crystal	space group	system	functional	result
RbGeH2	C2, monoclinic	-	r²SCAN+rVV10 shifted to the HSE06 gap	optical absorption edge at 1 μm⁻¹ (direct transitions only) 2.82 eV; computed absorption onset energy minus bandgap 0.10 eV; optical absorption edge at 10 μm⁻¹ (direct transitions only) 3.16 eV; coefficient of direct absorption for 589 nm light 0.00 per μm; ideal solar cell efficiency for a 0.5 μm thick absorber with direct absorption only 6.3 %
Rb3Cu2MnBr8	P-3m1, trigonal	-	r²SCAN+U+rVV10	mean Bader basin volume V_Bader of Rb 29.6 Å3; mean Bader basin volume V_Bader of Cu 15.0 Å3; mean Bader basin volume V_Bader of Mn 11.8 Å3; mean Bader basin volume V_Bader of Br 38.8 Å3
Cr3GaC	Cmcm, orthorhombic	-	r²SCAN + SOC	MCA constant 0.60 MJ/m³; magnetic anisotropy ΔE 0.074 meV per magnetic atom
film of RuO2 (101) on Zn (0001)	-	-	r²SCAN+rVV10	ideal work of separation (W_sep) 1.36 J m-2; minimum distance across the interface d_min 1.98 Å; contact potential Vc 1.03 eV
Li2ScSbSe4	P2/m, monoclinic	-	r²SCAN shifted to the HSE06 gap	589 nm index of refraction with vibration direction approximately normal to (100) 3.26; index of refraction for b-polarized light (589 nm) 3.87; refractive index (589 nm, 5° from c) 4.28
Cu2MgSiSe3S	Cm	F on S's site, in the growth that favours it most	r²SCAN with HSE06 band edges	ΔHf (EF = E_VBM + Eg/2) 2.22 eV
Hf5Ru6Al	Immm, orthorhombic	-	DFT-r2SCAN	wavelength at the reflectance minimum 460 nm; minimum reflectance of the dip 45 %
YAuGe	P6_3mc, hexagonal	-	HSE06 + SOC	a-axis electrical conductivity per relaxation time σ/τ of the undoped material at room temperature 36 ×10¹⁸ per Ω m s; a-axis electrical conductivity per relaxation time σ/τ of the undoped material at 600 K 41 ×10¹⁸ per Ω m s; a-axis electrical conductivity per relaxation time σ/τ of the undoped material at 900 K 47 ×10¹⁸ per Ω m s; intrinsic σ/τ along c at room temperature 14 ×10¹⁸ per Ω m s; intrinsic σ/τ along c at 600 K 16 ×10¹⁸ per Ω m s; intrinsic σ/τ along c at 900 K 21 ×10¹⁸ per Ω m s
FeIn2O4	I4_1/amd, tetragonal	-	r²SCAN+U	phonon cutoff frequency 596 1/cm; average phonon frequency 314 1/cm; first-moment Debye temperature 602 K; largest gap in the phonon spectrum 10 1/cm; zero-point energy correction 58.4 meV per atom; mass-specific isochoric heat capacity at 298 K 0.403 J g⁻¹ K⁻¹
Hf4CoAu	P4/mmm, tetragonal	-	DFT-r2SCAN	Hf 5d projected DOS at the Fermi level (states/eV per Hf atom) 0.63; Co 3d projected DOS at the Fermi level (states/eV per Co atom) 0.50; Au 5d projected DOS at the Fermi level (states/eV per Au atom) 0.090
MgAg5	Amm2, orthorhombic	-	DFT-PBEsol	atomic volume 16.9 Å³/atom
Pd2BiTe	P-6m2, hexagonal	-	DFT-r2SCAN	second-order elastic constant C11 136 GPa; second-order elastic constant C12 96.1 GPa; second-order elastic constant C13 76.3 GPa; second-order elastic constant C33 153 GPa; second-order elastic constant C44 30.3 GPa